Calculated properties

According to a photodiode's simulation (drift-diffusion, with HSE06's gap and AMSET on r2SCAN's bands), La2Si3O9 [P63/m] (remark: for evenly absorbed light, since the calculation absorbs none) has a PD bandwidth of 0.21 GHz and a saturation current density J_sat of 72.7 A/cm².
At the r²SCAN level, Nb4Ti [#69] shows a logarithmic volume derivative of the magnetic moment of 4.21 and a bulk modulus under hydrostatic loading of 155 GPa.